Calculated properties

With DFT-PBEsol, we obtain for orthorhombic Au3InO2 (space group Pmma, no. 51) a cell volume V of 223.4 Å³ and a number of formula units Z of 2.
With hybrid DFT (HSE06), we obtain for spinel magnesium indium selenide a unit cell volume (56 atoms) of 1450 Å³.
With MACE-MPA-0 (machine-learned potential), we obtain for orthorhombic tungsten diboride (space group Cmmm, no. 65) a unit-cell volume of 52.52 Å³, a number of atoms in the cell of 6 and a volume per atom of 8.754 Å³.
Calculations on GdIr2 (space group Fd-3m) with B3LYP yield a volume of the unit cell (24 atoms) of 449.3 Å³.